With r2SCAN+U+rVV10, we obtain for MnInF₃ in P1̄, #2 an AFM–PM transition temperature TN of 17 K, a magnetic transition temperature from mean-field theory (MFT) of 33 K, a Weiss constant θ of -17 K, a bandwidth of the spin-wave dispersion of 4.2 meV, a spin-wave velocity along the fastest direction of 1.6 km s⁻¹ and a slowest spin-wave velocity vsw of 0.34 km s⁻¹.
Calculations on Zr2TiZnN in P4/mmm with DFT-r2SCAN yield an imaginary part of the interband dielectric function at 0.5 eV of 27, an imaginary part of the interband dielectric function at 0.75 eV of 29, an imaginary part of the interband dielectric function at 1 eV of 26, an imaginary part of the interband dielectric function at 1.25 eV of 21, an imaginary part of the interband dielectric function at 1.5 eV of 21 and an imaginary part of the interband dielectric function at 2 eV of 21.
With DFT-r2SCAN, we obtain for NbRh on diamond(110) an interfacial energy per unit area (γ_int) of 3.73 J m⁻².
Calculations on Sr₂NiPt₄Sn₃ in P4̄m2, #115 with DFT-r2SCAN yield a calculated E_gap of 0.00 eV.
Calculations on RhPdCuSb in F4̄3m, #216 with DFT-r2SCAN yield an orbital-resolved DOS at EF for Rh 4d (eV⁻¹ per Rh atom) of 0.89, an orbital-resolved DOS at EF for Pd 4d (eV⁻¹ per Pd atom) of 0.31, an orbital-resolved DOS at EF for Cu 3d (eV⁻¹ per Cu atom) of 0.12, an orbital-resolved DOS at EF for Sb 5s (eV⁻¹ per Sb atom) of 0.10 and an orbital-resolved DOS at EF for Sb 5p (eV⁻¹ per Sb atom) of 0.48.
Calculations on Mo₃Ru₄Al in Cmmm, #65 with DFT-PBEsol yield a Debye temperature (elastic) of 485.8 K.
With r2SCAN with HSE06 band edges, we obtain for a magnesium-on-lanthanum substitution in Ba₄La₃F₁₇ in P1, #1 (site 1a at 0.34 0.21 0.91) a (+/0) donor level below the conduction band of 7.91 eV, a (0/-) acceptor level above the valence band of 1.00 eV and a (0/-) acceptor level below the conduction band of 7.28 eV.
Calculations on Zn₂Sn₂SbAs₃ in C2, #5 with r2SCAN+rVV10 yield an electric field gradient Vzz at Zn of 0.99 ×10²¹ V/m², an EFG asymmetry parameter η at the Zn site of 0.47, an abs(CQ) for Zn of 2.92 MHz, a highest Zn NQR frequency of 0.841 MHz, an electric field gradient Vzz at Sn of -2.50 ×10²¹ V/m² and an EFG asymmetry parameter η at the Sn site of 0.29.